{"compound": "tetragonal W3MoO12", "space_group": "I4mm", "system": "ε_biax = -3% in the (001) plane, all other strains zero", "method": "PBEsol", "average nearest-neighbor distance ⟨dNN⟩ [Å]": 1.797, "shortest bond length from O to its first coordination sphere [Å]": 1.721, "distance from oxygen to the furthest atom in its first coordination sphere [Å]": 1.863}
{"compound": "orthorhombic VTaN2", "space_group": "Imm2", "method": "PBEsol", "formation enthalpy [eV/atom]": -1.33}
{"compound": "tetragonal rubidium azide", "space_group": "P4/mmm", "method": "PET-MAD-S 1.6+D3(BJ) (machine-learned potential)", "lowest optical phonon frequency at Γ (imaginary shown as negative) [cm⁻¹]": 109.1}
{"compound": "tetragonal KFeThO4", "space_group": "P4/nmm", "method": "r2SCAN+U", "ρ [g/cc]": 6.41}